formula & space group & theory & result \\
\hline
LaRhIrGa2 & P4/nmm, tetragonal & DFT-r2SCAN & plasma frequency ωp 3.72 eV; square root of the mean-square Fermi velocity 4.77 ×10⁵ m/s; resistivity–mean free path product (ρλ) 17.8 ×10⁻¹⁶ Ω m²; minimum plasma frequency 2.71 eV; maximum Drude plasma frequency 4.13 eV; ρ0λ along the best axis 14.5 ×10⁻¹⁶ Ω m² \\
WNiPt6 & I4/mmm, tetragonal & DFT-r2SCAN & plasma frequency ωp 4.49 eV; square root of the mean-square Fermi velocity 4.23 ×10⁵ m/s; resistivity–mean free path product (ρλ) 11.3 ×10⁻¹⁶ Ω m²; minimum plasma frequency 4.06 eV; maximum Drude plasma frequency 4.69 eV; ρ0λ along the best axis 11.0 ×10⁻¹⁶ Ω m² \\
K3Ce2EuO6 & C2/m & r²SCAN+U & plasma frequency ωp 0.26 eV; square root of the mean-square Fermi velocity 0.17 ×10⁵ m/s; resistivity–mean free path product (ρλ) 155 ×10⁻¹⁶ Ω m²; minimum plasma frequency 0.11 eV; maximum Drude plasma frequency 0.32 eV; ρ0λ along the best axis 108 ×10⁻¹⁶ Ω m² \\
ordered CuSe0.5S1.5 & Pm, monoclinic & DFT-r2SCAN & plasma frequency ωp 4.76 eV; square root of the mean-square Fermi velocity 5.88 ×10⁵ m/s; resistivity–mean free path product (ρλ) 13.1 ×10⁻¹⁶ Ω m²; minimum plasma frequency 4.14 eV; maximum Drude plasma frequency 5.33 eV; ρ0λ along the best axis 10.7 ×10⁻¹⁶ Ω m² \\
La2AuO4 & Cmce, orthorhombic & DFT-r2SCAN & plasma frequency ωp 3.21 eV; square root of the mean-square Fermi velocity 8.47 ×10⁵ m/s; resistivity–mean free path product (ρλ) 40.3 ×10⁻¹⁶ Ω m²; minimum plasma frequency 0.04 eV; maximum Drude plasma frequency 3.95 eV; ρ0λ along the best axis 26.8 ×10⁻¹⁶ Ω m² \\
VFe4Sn & F-43m & DFT-r2SCAN & plasma frequency ωp 2.27 eV; square root of the mean-square Fermi velocity 2.27 ×10⁵ m/s; resistivity–mean free path product (ρλ) 24.4 ×10⁻¹⁶ Ω m²; charge-current spin polarization Pj 25 % \\
NpNi2Ge2 & I4/mmm, tetragonal & DFT-r2SCAN & plasma frequency ωp 3.46 eV; square root of the mean-square Fermi velocity 3.22 ×10⁵ m/s; minimum plasma frequency 3.14 eV; maximum Drude plasma frequency 4.01 eV \\
La5Bi4As & I4/mmm & r²SCAN+rVV10 & plasma frequency ωp 0.90 eV; square root of the mean-square Fermi velocity 3.68 ×10⁵ m/s; resistivity–mean free path product (ρλ) 247 ×10⁻¹⁶ Ω m²; minimum plasma frequency 0.84 eV; maximum Drude plasma frequency 0.99 eV; ρ0λ along the best axis 227 ×10⁻¹⁶ Ω m² \\
Au3Sn2Sb2 & C2/m, monoclinic & r²SCAN+rVV10 & plasma frequency ωp 5.66 eV; square root of the mean-square Fermi velocity 8.94 ×10⁵ m/s; resistivity–mean free path product (ρλ) 14.5 ×10⁻¹⁶ Ω m²; minimum plasma frequency 4.31 eV; maximum Drude plasma frequency 6.58 eV; ρ0λ along the best axis 11.2 ×10⁻¹⁶ Ω m² \\
Zr2Ni3AuAl2 & P3m1, trigonal & DFT-r2SCAN & plasma frequency ωp 3.33 eV; square root of the mean-square Fermi velocity 4.86 ×10⁵ m/s; resistivity–mean free path product (ρλ) 22.3 ×10⁻¹⁶ Ω m²; minimum plasma frequency 1.65 eV; maximum Drude plasma frequency 3.91 eV; ρ0λ along the best axis 16.4 ×10⁻¹⁶ Ω m² \\
Mg2Pd8Bi & C2/m & DFT-r2SCAN & plasma frequency ωp 3.91 eV; square root of the mean-square Fermi velocity 5.18 ×10⁵ m/s; resistivity–mean free path product (ρλ) 18.0 ×10⁻¹⁶ Ω m²; minimum plasma frequency 3.19 eV; maximum Drude plasma frequency 4.63 eV; ρ0λ along the best axis 13.1 ×10⁻¹⁶ Ω m² \\
Ca6AlSb2 & P-62m, hexagonal & r²SCAN+rVV10 & plasma frequency ωp 1.26 eV; square root of the mean-square Fermi velocity 2.42 ×10⁵ m/s; resistivity–mean free path product (ρλ) 90.0 ×10⁻¹⁶ Ω m²; minimum plasma frequency 1.10 eV; maximum Drude plasma frequency 1.54 eV; ρ0λ along the best axis 58.7 ×10⁻¹⁶ Ω m² \\
SrY2Ag3 & P4/mmm, tetragonal & DFT-r2SCAN & plasma frequency ωp 4.58 eV; square root of the mean-square Fermi velocity 5.47 ×10⁵ m/s; resistivity–mean free path product (ρλ) 13.6 ×10⁻¹⁶ Ω m²; minimum plasma frequency 3.51 eV; maximum Drude plasma frequency 5.04 eV; ρ0λ along the best axis 11.5 ×10⁻¹⁶ Ω m² \\
HfPt6Zn & P4/mmm, tetragonal & DFT-r2SCAN & plasma frequency ωp 4.49 eV; square root of the mean-square Fermi velocity 4.22 ×10⁵ m/s; resistivity–mean free path product (ρλ) 11.6 ×10⁻¹⁶ Ω m²; minimum plasma frequency 4.16 eV; maximum Drude plasma frequency 4.64 eV; ρ0λ along the best axis 11.1 ×10⁻¹⁶ Ω m² \\
Y4PdC2 & Cmcm, orthorhombic & DFT-r2SCAN & plasma frequency ωp 1.82 eV; square root of the mean-square Fermi velocity 1.97 ×10⁵ m/s; resistivity–mean free path product (ρλ) 34.4 ×10⁻¹⁶ Ω m²; minimum plasma frequency 1.44 eV; maximum Drude plasma frequency 2.26 eV; ρ0λ along the best axis 24.9 ×10⁻¹⁶ Ω m² \\
Ag7Au3Zn & P3m1 & DFT-r2SCAN & plasma frequency ωp 5.45 eV; square root of the mean-square Fermi velocity 9.02 ×10⁵ m/s; resistivity–mean free path product (ρλ) 15.9 ×10⁻¹⁶ Ω m²; minimum plasma frequency 5.38 eV; maximum Drude plasma frequency 5.60 eV; ρ0λ along the best axis 14.7 ×10⁻¹⁶ Ω m² \\
Ca2Ga3Al5 & Ibam & DFT-r2SCAN & plasma frequency ωp 3.82 eV; square root of the mean-square Fermi velocity 7.08 ×10⁵ m/s; resistivity–mean free path product (ρλ) 25.9 ×10⁻¹⁶ Ω m²; minimum plasma frequency 2.55 eV; maximum Drude plasma frequency 4.64 eV; ρ0λ along the best axis 18.9 ×10⁻¹⁶ Ω m² \\
TlI2Br6 & C2/c, monoclinic & r²SCAN+rVV10 & plasma frequency ωp 1.05 eV; square root of the mean-square Fermi velocity 2.21 ×10⁵ m/s; resistivity–mean free path product (ρλ) 105 ×10⁻¹⁶ Ω m²; minimum plasma frequency 0.18 eV; maximum Drude plasma frequency 1.77 eV; ρ0λ along the best axis 37.5 ×10⁻¹⁶ Ω m² \\
AgIn4Ga & I4/mcm, tetragonal & DFT-r2SCAN & plasma frequency ωp 6.20 eV; square root of the mean-square Fermi velocity 9.60 ×10⁵ m/s; resistivity–mean free path product (ρλ) 13.3 ×10⁻¹⁶ Ω m²; minimum plasma frequency 6.12 eV; maximum Drude plasma frequency 6.37 eV; ρ0λ along the best axis 12.3 ×10⁻¹⁶ Ω m² \\
RhGa12Al6 & P-1 & DFT-r2SCAN & plasma frequency ωp 5.13 eV; square root of the mean-square Fermi velocity 7.46 ×10⁵ m/s; resistivity–mean free path product (ρλ) 15.1 ×10⁻¹⁶ Ω m²; minimum plasma frequency 4.20 eV; maximum Drude plasma frequency 6.23 eV; ρ0λ along the best axis 11.0 ×10⁻¹⁶ Ω m² \\
Bi3SiO7 & P63, hexagonal & DFT-r2SCAN & plasma frequency ωp 0.67 eV; square root of the mean-square Fermi velocity 1.12 ×10⁵ m/s; resistivity–mean free path product (ρλ) 136 ×10⁻¹⁶ Ω m²; minimum plasma frequency 0.44 eV; maximum Drude plasma frequency 0.76 eV; ρ0λ along the best axis 115 ×10⁻¹⁶ Ω m² \\
Hf2WRu5B2 & P4/mbm, tetragonal & DFT-r2SCAN & plasma frequency ωp 2.06 eV; square root of the mean-square Fermi velocity 3.54 ×10⁵ m/s; resistivity–mean free path product (ρλ) 46.4 ×10⁻¹⁶ Ω m²; minimum plasma frequency 1.95 eV; maximum Drude plasma frequency 2.27 eV; ρ0λ along the best axis 39.5 ×10⁻¹⁶ Ω m² \\
Ce3W2N6 & I4/mmm, tetragonal & DFT-r2SCAN & plasma frequency ωp 2.21 eV; square root of the mean-square Fermi velocity 2.59 ×10⁵ m/s; resistivity–mean free path product (ρλ) 32.1 ×10⁻¹⁶ Ω m²; minimum plasma frequency 1.11 eV; maximum Drude plasma frequency 2.59 eV; ρ0λ along the best axis 24.6 ×10⁻¹⁶ Ω m² \\
Cu6TiNbTe8 & P-4m2, tetragonal & r²SCAN+rVV10 & plasma frequency ωp 1.65 eV; square root of the mean-square Fermi velocity 2.02 ×10⁵ m/s; resistivity–mean free path product (ρλ) 39.8 ×10⁻¹⁶ Ω m²; minimum plasma frequency 1.64 eV; maximum Drude plasma frequency 1.66 eV; ρ0λ along the best axis 39.0 ×10⁻¹⁶ Ω m² \\